First-principles data

Within r²SCAN+rVV10, Cs2PbTe3 in No. 12 is found to have a magnetic moment of 0.00 μB/formula unit.

MnVO3-II was studied in r²SCAN+U, where its magnetic moment equals 0.00 μB/formula unit.

Within r2SCAN meta-GGA, LiCa3SbO6 in R-3c is found to have a magnetic moment of 0.00 μB/formula unit.

Within r²SCAN+U+rVV10, AgMnScBr6 in No. 163 is found to have a magnetic moment of 0.00 μB/formula unit.

Within r2SCAN meta-GGA, La2GdAs2 in P-3m1 is found to have a magnetic moment of 0.00 μB/formula unit.

AgInSnSe4 in No. 82 was studied in r²SCAN+rVV10, where its magnetic moment equals 0.00 μB/formula unit.

ScGaHfO5 in Pnnm was studied in r2SCAN meta-GGA, where its magnetic moment equals 0.00 μB/formula unit.

Within r2SCAN meta-GGA, Ti9N in No. 65 is found to have a magnetic moment of 0.00 μB/formula unit.

BaSbTe2F in No. 31 was studied in r²SCAN+rVV10, where its magnetic moment equals 0.00 μB/formula unit.

LiCoO2 in Pna21 was studied in r²SCAN+U, where its magnetic moment equals 0.00 μB/formula unit.

Y3RuCu2 in No. 123 was studied in r2SCAN meta-GGA, where its magnetic moment equals 0.00 μB/formula unit.

Within optB88-vdW, 1T-CrS2 is found to have a magnetic moment of 2.08 μB/formula unit.

SrAgO2 in No. 12 was studied in HSE06 hybrid DFT, where its magnetic moment equals 0.00 μB/formula unit.

LaPtInSn2 in No. 129 was studied in r2SCAN meta-GGA, where its magnetic moment equals 0.00 μB/formula unit.

Ag3BrF5 in C2/m was studied in r2SCAN meta-GGA, where its magnetic moment equals 0.00 μB/formula unit.

Within r²SCAN+D4, ScSbSe3 in No. 160 is found to have a magnetic moment of 0.00 μB/formula unit.